DFT results

Formula  Space group  Theory  Result
InTi3S6  P-3m1  r2SCAN+rVV10  interband part of Im ε(ω) at a photon energy of 0.5 eV 6.3; interband part of Im ε(ω) at a photon energy of 0.75 eV 16; interband part of Im ε(ω) at a photon energy of 1 eV 15; interband part of Im ε(ω) at a photon energy of 1.25 eV 9.7; interband part of Im ε(ω) at a photon energy of 1.5 eV 10; interband part of Im ε(ω) at a photon energy of 2 eV 16
Sc4PNS2  P2/m  r2SCAN  interband part of Im ε(ω) at a photon energy of 0.5 eV 34; interband part of Im ε(ω) at a photon energy of 0.75 eV 13; interband part of Im ε(ω) at a photon energy of 1 eV 8.6; interband part of Im ε(ω) at a photon energy of 1.25 eV 7.5; interband part of Im ε(ω) at a photon energy of 1.5 eV 5.3; interband part of Im ε(ω) at a photon energy of 2 eV 3.8
Ba2CaPt4Bi3  P-4m2  r2SCAN+rVV10  interband part of Im ε(ω) at a photon energy of 0.5 eV 44; interband part of Im ε(ω) at a photon energy of 0.75 eV 36; interband part of Im ε(ω) at a photon energy of 1 eV 20; interband part of Im ε(ω) at a photon energy of 1.25 eV 15; interband part of Im ε(ω) at a photon energy of 1.5 eV 13; interband part of Im ε(ω) at a photon energy of 2 eV 15
Ca3Ni3Zn  Cmcm  r2SCAN  interband part of Im ε(ω) at a photon energy of 0.5 eV 62; interband part of Im ε(ω) at a photon energy of 0.75 eV 43; interband part of Im ε(ω) at a photon energy of 1 eV 30; interband part of Im ε(ω) at a photon energy of 1.25 eV 23; interband part of Im ε(ω) at a photon energy of 1.5 eV 19; interband part of Im ε(ω) at a photon energy of 2 eV 14
TaFe3B2  P6/mmm  r2SCAN  interband part of Im ε(ω) at a photon energy of 0.5 eV 79; interband part of Im ε(ω) at a photon energy of 0.75 eV 83; interband part of Im ε(ω) at a photon energy of 1 eV 57; interband part of Im ε(ω) at a photon energy of 1.25 eV 43; interband part of Im ε(ω) at a photon energy of 1.5 eV 31; interband part of Im ε(ω) at a photon energy of 2 eV 19
Mg3Ir4Al  P4/mmm  r2SCAN  interband part of Im ε(ω) at a photon energy of 3 eV 9.3; interband part of Im ε(ω) at a photon energy of 5 eV 6.1
La3NiIn  C2/m  r2SCAN  interband part of Im ε(ω) at a photon energy of 0.5 eV 77; interband part of Im ε(ω) at a photon energy of 0.75 eV 48; interband part of Im ε(ω) at a photon energy of 1 eV 36; interband part of Im ε(ω) at a photon energy of 1.25 eV 32; interband part of Im ε(ω) at a photon energy of 1.5 eV 27; interband part of Im ε(ω) at a photon energy of 2 eV 22
Mg14SiBi  Amm2  r2SCAN  interband part of Im ε(ω) at a photon energy of 3 eV 4.6; interband part of Im ε(ω) at a photon energy of 5 eV 1.2
Y3RuIn  Fmmm  r2SCAN  interband part of Im ε(ω) at a photon energy of 3 eV 14; interband part of Im ε(ω) at a photon energy of 5 eV 7.5
Zr6AuAl  P4/mmm  r2SCAN  interband part of Im ε(ω) at a photon energy of 0.5 eV 76; interband part of Im ε(ω) at a photon energy of 0.75 eV 65; interband part of Im ε(ω) at a photon energy of 1 eV 49; interband part of Im ε(ω) at a photon energy of 1.25 eV 41; interband part of Im ε(ω) at a photon energy of 1.5 eV 33; interband part of Im ε(ω) at a photon energy of 2 eV 20
HfMoCu  P4/nmm  r2SCAN  interband part of Im ε(ω) at a photon energy of 0.5 eV 26; interband part of Im ε(ω) at a photon energy of 0.75 eV 20; interband part of Im ε(ω) at a photon energy of 1 eV 23; interband part of Im ε(ω) at a photon energy of 1.25 eV 25; interband part of Im ε(ω) at a photon energy of 1.5 eV 24; interband part of Im ε(ω) at a photon energy of 2 eV 25
Sc2FeB6  Pbam  r2SCAN  interband part of Im ε(ω) at a photon energy of 0.5 eV 24; interband part of Im ε(ω) at a photon energy of 0.75 eV 20; interband part of Im ε(ω) at a photon energy of 1 eV 20; interband part of Im ε(ω) at a photon energy of 1.25 eV 17; interband part of Im ε(ω) at a photon energy of 1.5 eV 22; interband part of Im ε(ω) at a photon energy of 2 eV 18
SrNi4As2  Cmmm  r2SCAN  interband part of Im ε(ω) at a photon energy of 0.5 eV 45; interband part of Im ε(ω) at a photon energy of 0.75 eV 34; interband part of Im ε(ω) at a photon energy of 1 eV 27; interband part of Im ε(ω) at a photon energy of 1.25 eV 23; interband part of Im ε(ω) at a photon energy of 1.5 eV 19; interband part of Im ε(ω) at a photon energy of 2 eV 15
Ti3AuC  P21/m  r2SCAN  interband part of Im ε(ω) at a photon energy of 3 eV 12; interband part of Im ε(ω) at a photon energy of 5 eV 10
SrCo4Al8  I4/mmm  r2SCAN  interband part of Im ε(ω) at a photon energy of 3 eV 19; interband part of Im ε(ω) at a photon energy of 5 eV 11
SrCu9Si4  I4/mcm  r2SCAN  interband part of Im ε(ω) at a photon energy of 3 eV 14; interband part of Im ε(ω) at a photon energy of 5 eV 6.3
TiPd4Cu5  P-1  r2SCAN  interband part of Im ε(ω) at a photon energy of 0.5 eV 71; interband part of Im ε(ω) at a photon energy of 0.75 eV 43; interband part of Im ε(ω) at a photon energy of 1 eV 39; interband part of Im ε(ω) at a photon energy of 1.25 eV 37; interband part of Im ε(ω) at a photon energy of 1.5 eV 35; interband part of Im ε(ω) at a photon energy of 2 eV 36
Y3MgRh4  R-3m  r2SCAN  interband part of Im ε(ω) at a photon energy of 0.5 eV 61; interband part of Im ε(ω) at a photon energy of 0.75 eV 42; interband part of Im ε(ω) at a photon energy of 1 eV 41; interband part of Im ε(ω) at a photon energy of 1.25 eV 26; interband part of Im ε(ω) at a photon energy of 1.5 eV 16; interband part of Im ε(ω) at a photon energy of 2 eV 11
Pd3Te8  R-3  r2SCAN+rVV10  interband part of Im ε(ω) at a photon energy of 0.5 eV 107; interband part of Im ε(ω) at a photon energy of 0.75 eV 68; interband part of Im ε(ω) at a photon energy of 1 eV 35; interband part of Im ε(ω) at a photon energy of 1.25 eV 24; interband part of Im ε(ω) at a photon energy of 1.5 eV 21; interband part of Im ε(ω) at a photon energy of 2 eV 19
YHfCu2Ga2  P-6m2  r2SCAN  interband part of Im ε(ω) at a photon energy of 3 eV 9.4; interband part of Im ε(ω) at a photon energy of 5 eV 11
NbNiCuZn  P4mm  r2SCAN  interband part of Im ε(ω) at a photon energy of 3 eV 16; interband part of Im ε(ω) at a photon energy of 5 eV 9.5
Sr3Ag4Au2  C2/m  r2SCAN  interband part of Im ε(ω) at a photon energy of 3 eV 5.5; interband part of Im ε(ω) at a photon energy of 5 eV 4.0
ScRhAuZn  I-4m2  r2SCAN  interband part of Im ε(ω) at a photon energy of 0.5 eV 8.4; interband part of Im ε(ω) at a photon energy of 0.75 eV 15; interband part of Im ε(ω) at a photon energy of 1 eV 27; interband part of Im ε(ω) at a photon energy of 1.25 eV 33; interband part of Im ε(ω) at a photon energy of 1.5 eV 28; interband part of Im ε(ω) at a photon energy of 2 eV 18
Hf6ZnAs2  P-62m  r2SCAN  interband part of Im ε(ω) at a photon energy of 3 eV 13; interband part of Im ε(ω) at a photon energy of 5 eV 12
La2Pt2Cu  C2/m  r2SCAN  interband part of Im ε(ω) at a photon energy of 3 eV 14; interband part of Im ε(ω) at a photon energy of 5 eV 7.8
RuPdPt2  P4/mmm  r2SCAN  interband part of Im ε(ω) at a photon energy of 3 eV 14; interband part of Im ε(ω) at a photon energy of 5 eV 4.7
Hf2ZrRhAu2Al3  Amm2  r2SCAN  interband part of Im ε(ω) at a photon energy of 3 eV 14; interband part of Im ε(ω) at a photon energy of 5 eV 9.1
CsLiTe2  I-42d  r2SCAN+rVV10  interband part of Im ε(ω) at a photon energy of 3 eV 2.8; interband part of Im ε(ω) at a photon energy of 5 eV 3.4
Ca3Cu2Sn3  Cmcm  r2SCAN  interband part of Im ε(ω) at a photon energy of 3 eV 10; interband part of Im ε(ω) at a photon energy of 5 eV 5.9
TaWMo  Fmm2  r2SCAN  interband part of Im ε(ω) at a photon energy of 3 eV 20; interband part of Im ε(ω) at a photon energy of 5 eV 20
Sr3Fe2PdO9  P-3m1  r2SCAN+U  interband part of Im ε(ω) at a photon energy of 0.5 eV 38; interband part of Im ε(ω) at a photon energy of 0.75 eV 16; interband part of Im ε(ω) at a photon energy of 1 eV 11; interband part of Im ε(ω) at a photon energy of 1.25 eV 8.8; interband part of Im ε(ω) at a photon energy of 1.5 eV 6.5; interband part of Im ε(ω) at a photon energy of 2 eV 6.0
Pd8AuSi2  Immm  r2SCAN  interband part of Im ε(ω) at a photon energy of 3 eV 11; interband part of Im ε(ω) at a photon energy of 5 eV 5.1